LDA gives an isolated sheet of Sc2CF2 a CBM depth below vacuum of 4.35 eV.
r2SCAN gives Cs4CaCd3Br12 (Im-3m) an Eg (r2SCAN, no SOC) of 2.43 eV.
r2SCAN predicts that Y2CoAl3 (P63/mmc) has a mean atoms-in-molecules (AIM) charge on Y of 1.44 e, a mean atoms-in-molecules (AIM) charge on Co of -1.51 e and a mean atoms-in-molecules (AIM) charge on Al of -0.46 e.
r2SCAN gives Co2NiPtN (P4/mmm) a CIE 1976 lightness of 80, a CIE 1976 a* coordinate of -2, a CIELAB b* (+ yellow, − blue) of 10 and a CIELAB chroma C* of 10.
r2SCAN gives KMnTeO6 (P312) a me* of 2.60 m₀.
r2SCAN gives Y12Ni5Al (Immm) a D(EF) of 0.93 per eV per atom.
HSE06 gives O vacancy in BaCaGa4O8 (Imm2) (site 4d at 0 0.33 0.08) (remark: further charges may be stable) an E(2+/0) - E_VBM of 2.73 eV and an E_CBM - E(2+/0) of 2.20 eV.
r2SCAN predicts that La2IrPdP2 (P-6m2) has a mean imaginary dielectric constant ε₂ due to interband transitions at wavelengths of 800 to 2500 nm of 25.
HSE06 gives a substitutional C impurity at the As site in ZnGa2SiAs4 (I-42m) an acceptor ionization energy (0/-) of 0.02 eV and an E_CBM - E(0/-) of 1.66 eV.
r2SCAN+U predicts that an Al4Cr2O9(01-11) slab (P-3c1) (half a layer of O termination above Al, half a layer of O and O) has a magnetic moment within the atomic spheres of the uppermost Cr atoms of 2.33 μ_B.
r2SCAN predicts that NiInPaS3 (Cmcm) has a calculated smallest same-k valence-to-conduction gap with SOC of 0.53 eV.
r2SCAN+rVV10 predicts that KSrPSe4 (P21/m) has an EFG Vzz (K) of 0.93 ×10²¹ V/m², a quadrupole asymmetry parameter for potassium of 0.95, a magnitude of the K quadrupole coupling constant of 1.36 MHz, a highest-frequency K NQR line of 0.778 MHz, an EFG Vzz (Sr) of -3.18 ×10²¹ V/m² and a quadrupole asymmetry parameter for strontium of 0.63.
r2SCAN predicts that MoNbO4 (P-421m) has a ΔHf of -2.42 eV/atom.
PBEsol predicts that Nb3MoCu2Al6 (P3m1) (+4.5% shear strain between [11-20] and [0001]) has a density of states within about 0.4 eV of the Fermi energy of 0.355 states/eV per atom, a strain energy Es of 10.28 meV atom⁻¹ and a shearing stress of 4.936 GPa.
PET-OMat-S (machine-learned potential) predicts that Sr2SSe (R-3m) has an atomic volume of 29.6 A^3/atom.
As measured, Si (Si-III (gamma), cubic, Ia-3) has a density of 2.559 g/cm³ (metastable, after pressure release). r2SCAN predicts that Si (Ia-3) (+2.4% uniaxial strain along [001]) has a density of 2.499 g/cm3, an average nearest-neighbour interatomic distance of 2.323 Å, a minimum first-shell coordination distance d_min of Si of 2.323 Å, a d_max from Si to its first coordination shell of 2.423 Å and an average transverse strain of -0.382 %.
r2SCAN+U gives Mg3Fe2O7 (Cmc21) (at 300 K) a phonon thermal conductivity along the a axis of 3.9 W/mK, a b-direction phonon thermal conductivity kph of 3.9 W/mK and a LTC along the c-axis of 3.8 W/mK.
r2SCAN gives KNaMgO2 (C2/c) a NN Mg–O separation of 1.97 Å, a NN Na–O separation of 2.26 Å and a NN K–O separation of 2.77 Å.
r2SCAN gives Hf2CuZn (Fm-3m) a total magnetic moment per atom of 0.24 μB/atom.
PBEsol+DMFT at 600 K with a fixed double counting gives MnZnSb (P21/m) a spectral weight on magnetic ions normalised to the total at the poorer edge of the DMFT energy gap, assigned 0 if there is no gap or a broad band sets it of 0.00 % and an average long-lived magnetic moment of the Mn atoms from DMFT of 3.18 μ_B.
r2SCAN gives Ba2BiNbO6 (C2/m) a me* of 0.61 m₀.
r2SCAN gives a BaSrLuBiO6(311) slab (F-43m) a surface formation energy of 1.09 J m⁻².
r2SCAN predicts that NiPtAl2Si2 (P-4m2) has a total magnetic moment per atom of 0.00 μB/atom.
BEEF-vdW gives the (001) surface of TiAu2Zn2 (Cmcm) (4.3 Å film) a WF of 4.55 eV.
r2SCAN predicts that Ta5Rh4Pd (P4/mmm) has an elastic stiffness constant C11 of 401 GPa, an elastic stiffness constant C12 of 149 GPa, an elastic stiffness constant C13 of 181 GPa, an elastic stiffness constant C33 of 405 GPa, an elastic stiffness constant C44 of 116 GPa and an elastic stiffness constant C66 of 30.2 GPa.
r2SCAN gives Nb3Al3N (Fd-3m) a shear modulus of 130 GPa, a modulus of elasticity in tension of 320 GPa, a Poisson's coefficient ν of 0.23, a density of 6.19 g/cm3, a B of 196 GPa and an A^U of 0.04.
r2SCAN predicts that H at an interstitial site adjacent to a vacant Zn site in indium gallium zinc oxide (P2/m) (an ordered alloy) (remark: the host may rearrange around v_Zn–H_i(+1)) has a metastable E(+/0) - E_VBM of -0.51 eV.
HSE06 gives Cs4PdP2Se8 (P21/c) a calculated bandgap energy of 2.32 eV.
r2SCAN gives Sc3MgO (Cm) a D(EF) of 0.67 per eV per atom.
r2SCAN gives Zr5In3 (Cmmm) a 4d-projected local density of states at the Fermi level per eV per zirconium atom of 0.99, a 5s-projected local density of states at the Fermi level per eV per indium atom of 0.018 and a 5p-projected local density of states at the Fermi level per eV per indium atom of 0.24.
r2SCAN+rVV10 shifted to the HSE06 gap predicts that C24H31KN4O16 (P-1) has a principal refractive index at 589 nm (32° from a) of 1.53, an index of refraction at 589 nm for light polarized 41° from the c-axis of 1.85 and a refractive index for 589 nm light polarised at an angle of 39° to the b-axis of 2.05.
r2SCAN predicts that LaFeSiN (P4/nmm) has a total magnetic moment per atom of 0.48 μB/atom.